{"compound": "NbNi2Si3", "space_group": "R3m", "method": "r2SCAN", "volume of the unit cell (hexagonal axes, 18 atoms) [Å³]": 252.6}
{"compound": "B7Bi3As2Sb2", "space_group": "R3m", "method": "PBEsol", "cell volume (hexagonal axes) [Å³]": 741.2, "number of atoms in the cell": 42}
{"compound": "Zn2SSe", "space_group": "P3m1", "method": "PET-OMAD-S (machine-learned potential)", "unit cell volume [Å³]": 83.06, "number of atoms in the cell": 4}
{"compound": "CdHg2Se2Te", "space_group": "Imm2", "method": "HSE06", "volume of the conventional unit cell (12 atoms) [Å³]": 374.8}
{"compound": "Ti3Ta2V4WO20", "space_group": "Cm", "method": "r2SCAN+U", "volume of the unit cell [Å³]": 1490, "number of formula units Z": 4, "volume per atom [Å³]": 12.42}
{"compound": "SrHfIr2Al", "space_group": "I-4m2", "method": "PBEsol", "unit cell volume (Z = 2) [Å³]": 203.6}
{"compound": "Rb2CuVS4", "space_group": "Fddd", "method": "B3LYP", "volume of the unit cell (Z = 8) [Å³]": 1869, "volume per atom [Å³]": 29.21}
{"compound": "Mg2Ga", "space_group": "P63/mmc", "method": "PBEsol", "conventional cell volume (Z = 2) [Å³]": 121.1}
{"compound": "Zr4Mo2ON", "space_group": "P-3m1", "method": "PET-MAD-S 1.6 (machine-learned potential)", "unit-cell volume (8 atoms) [Å³]": 128.9, "volume per atom [Å³]": 16.11}
{"compound": "SnGeO4", "space_group": "I-4m2", "method": "PBEsol", "conventional cell volume [Å³]": 150.8, "number of formula units Z": 2, "volume per atom [Å³]": 12.57}
{"compound": "KAlTe2", "space_group": "Amm2", "method": "PBE+D3(BJ)", "conventional cell volume (Z = 2) [Å³]": 249.9}
{"compound": "YLu3Sb2Te2", "space_group": "Cm", "method": "HSE06", "unit cell volume (16 atoms) [Å³]": 452.3, "volume per atom [Å³]": 28.27}
{"compound": "germania (GeO2)", "space_group": "Pa-3", "method": "HSE06", "unit cell volume (12 atoms) [Å³]": 102.6}
{"compound": "CdHgMg2Se4", "space_group": "Pmm2", "method": "PBE", "unit cell volume [Å³]": 228.0, "number of formula units Z": 1}
{"compound": "open-framework silicon (Si24)", "space_group": "Cmcm", "method": "HSE06", "unit cell volume (24 atoms) [Å³]": 519.3}
{"compound": "Nb17V16Ge15", "space_group": "Cm", "method": "r2SCAN", "unit cell volume (96 atoms) [Å³]": 1488, "volume per atom [Å³]": 15.50}
{"compound": "rock-salt titanium nitride", "space_group": "Fm-3m", "method": "LDA", "unit cell volume [Å³]": 72.74, "number of formula units Z": 4}
{"compound": "Pd4H", "space_group": "Pm-3m", "method": "r2SCAN", "cell volume V [Å³]": 62.45, "number of atoms in the cell": 5}
{"compound": "K3SmSb2", "space_group": "I-42d", "method": "HSEsol", "volume of the conventional unit cell (Z = 4) [Å³]": 964.1}
{"compound": "PtCuSn2", "space_group": "P-3m1", "method": "r2SCAN+rVV10", "unit cell volume (Z = 1) [Å³]": 76.96}
{"compound": "Y2NbO5", "space_group": "C2/m", "method": "r2SCAN", "conventional cell volume [Å³]": 434.2, "number of atoms in the cell": 32}
{"compound": "YSc2InN4", "space_group": "Pmm2", "method": "PBEsol", "conventional cell volume [Å³]": 98.42, "number of atoms in the cell": 8}
{"compound": "Hf3SnO8", "space_group": "P-4m2", "method": "PBEsol", "unit cell volume [Å³]": 132.9, "number of atoms in the cell": 12, "volume per atom [Å³]": 11.07}
{"compound": "Sc4BiTeSeS", "space_group": "P2/m", "method": "PET-OMAD-S (machine-learned potential)", "unit cell volume [Å³]": 173.0, "number of atoms in the cell": 8}